DFT results

Ag3Te2 (C2/m, monoclinic) was studied in DFT-r2SCAN, where its magnetic moment per formula unit equals 0.00 μB.